DFT results

According to DFT (r2SCAN), RaGeO3 (P212121) has a mean Bader basin volume (Ra) of 29.9 Å³, a mean Bader basin volume (Ge) of 8.1 Å³ and a mean Bader basin volume (O) of 17.5 Å³.